| crystal | symmetry | theory | result |
|---|---|---|---|
| C₁₄H₆BiClN₂O₄ | P1̄ | r²SCAN+rVV10 | E_hull 195 meV per atom; cohesive energy 5.58 eV per atom; ρ_calc 2.73 g cm⁻³; formation enthalpy with spin-orbit coupling -0.317 eV per atom |
| Ba₂ZrTe₄ | P2₁/m | r²SCAN+rVV10 | E_hull 90 meV per atom; cohesive energy 4.49 eV per atom; ρ_calc 5.22 g cm⁻³; formation enthalpy with spin-orbit coupling -1.566 eV per atom |
| Ba2MgS2Cl2 | I4/mmm | r²SCAN+rVV10 | E_hull 63 meV per atom; cohesive energy 4.57 eV per atom; ρ_calc 3.75 g cm⁻³ |
| C12H22Co5O14 | P-1 | r²SCAN+rVV10 | E_hull 88 meV per atom; cohesive energy 4.65 eV per atom; ρ_calc 2.44 g cm⁻³ |